Computed values

Formula  Space group  Method  Result
Mn₂V  I4/mmm, #139  r2SCAN  lowest Γ-point phonon frequency excluding acoustic modes (imaginary reported as negative) 192.7 cm-1
Rb₂K₂Cs₄Se₃S  Fmm2, #42  PET-MAD-S 1.6+D3(BJ) (machine-learned potential)  formation enthalpy -1.28 eV atom⁻¹
Bi₂Mg₂Sr  P3̄m1, #164  BEEF-vdW  formation enthalpy -0.57 eV atom⁻¹
LuY7O12  I212121  r2SCAN  refractive index for light polarized along the a axis 1.940; nb 1.941; refractive index nc (E ∥ c) 1.939